Q: What does PBE give for Ga3AlP3As (space group Amm2)?
A: The cell volume V is 344.8 Å³ and the number of formula units Z is 2.

Q: What does rigid-ion Morse (force field) give for GeSi3O8 (space group Cmmm)?
A: The unit-cell volume is 206.7 Å³ and the number of formula units Z is 2.

Task: estimate the r²SCAN result for Fe3Ga4Ge3 (space group Im-3m, cubic).
Answer: conventional cell volume 611.2 Å³, number of atoms in the cell 40 and volume per atom 15.28 Å³

Task: estimate the PET-OMat-S (machine-learned potential) result for Al6N2P3As (space group Cm, monoclinic).
Answer: unit-cell volume 410.7 Å³ and number of atoms in the cell 24

Q: What does PBEsol give for Ti5Cu3 (space group P4/mmm, tetragonal)?
A: The unit cell volume (8 atoms) is 116.8 Å³.

Task: estimate the rMS-RPBEl result for CsGaPH (space group P3m1).
Answer: unit cell volume (Z = 1) 97.31 Å³

Task: estimate the PET-OMAD-S (machine-learned potential) result for ScLa (space group P-3m1, trigonal).
Answer: conventional cell volume 114.4 Å³ and number of formula units Z 2

Q: What does rev-vdW-DF2 give for Ta2Te (space group P4/nmm)?
A: The unit cell volume (Z = 2) is 129.4 Å³ and the volume per atom is 21.56 Å³.

Q: What does r²SCAN give for Ca2Pd3AgSb4 (space group P-4m2, tetragonal)?
A: The cell volume is 231.0 Å³ and the number of formula units Z is 1.

Q: What does HSE06 give for SrScAs (space group P4/nmm, tetragonal)?
A: The unit cell volume (6 atoms) is 177.4 Å³.

Task: estimate the r²SCAN result for Y4O (space group Pm-3m, cubic).
Answer: unit cell volume (5 atoms) 122.2 Å³ and volume per atom 24.44 Å³

Q: What does PBE+D3(BJ) give for TaPBr (space group P-6m2, hexagonal)?
A: The volume of the unit cell is 115.2 Å³ and the number of formula units Z is 2.

Q: What does PBE give for wurtzite GaSb (space group P63mc)?
A: The unit cell volume (4 atoms) is 119.9 Å³.

Task: estimate the PBE result for hexagonal close-packed Ru.
Answer: volume of the unit cell 27.44 Å³ and number of atoms in the cell 2

Task: estimate the HSE06 result for AuAlTe2 (space group I-42d, tetragonal).
Answer: unit-cell volume (Z = 4) 479.6 Å³ and volume per atom 29.98 Å³

Q: What does r²SCAN give for PbGeO3 (space group R-3)?
A: The unit cell volume (hexagonal axes, Z = 6) is 483.0 Å³ and the volume per atom is 16.10 Å³.

Q: What does r²SCAN give for CaPtSi3 (space group Cmm2, orthorhombic)?
A: The cell volume V is 370.4 Å³ and the number of atoms in the cell is 20.

Task: estimate the PBEsol result for CeBiTe (space group P4/nmm, tetragonal).
Answer: unit cell volume 178.1 Å³ and number of formula units Z 2

Task: estimate the rev-vdW-DF2 result for In3PAs2 (space group I-4m2, tetragonal).
Answer: unit cell volume (Z = 2) 342.9 Å³

Task: estimate the r2SCAN+U result for NiWMoO7 (space group R3, rhombohedral).
Answer: cell volume (hexagonal axes) 545.1 Å³, number of formula units Z 3 and volume per atom 18.17 Å³

Q: What does SevenNet-0 (machine-learned potential) give for Ti2TaMn3 (space group P4/mmm, tetragonal)?
A: The volume of the unit cell (6 atoms) is 81.70 Å³ and the volume per atom is 13.62 Å³.

Q: What does PET-OMat-S (machine-learned potential) give for Co4Ag3 (space group I4/mmm)?
A: The volume of the conventional unit cell is 195.0 Å³, the number of formula units Z is 2 and the volume per atom is 13.93 Å³.

Task: estimate the rev-vdW-DF2 result for WOBrCl3 (space group P1, triclinic).
Answer: unit cell volume 287.9 Å³ and number of formula units Z 2

Q: What does r2SCAN+rVV10 give for TaV2MoO6 (space group R3, rhombohedral) (remark: doubtful)?
A: The cell volume (hexagonal axes) is 327.2 Å³, the number of formula units Z is 3 and the volume per atom is 10.91 Å³.